First-principles data

Q: What does MACE-MPA-0 (machine-learned potential) give for HfNbC2 (space group R-3m) (in the HfZrC2 lattice)?
A: The lowest ω_opt(Γ) (< 0 if imaginary) is 82.56 cm-1.

Task: estimate the PET-OMAD-S (machine-learned potential) result for CrB-type VB.
Answer: lowest ω_opt(Γ) (< 0 if imaginary) 285.1 cm-1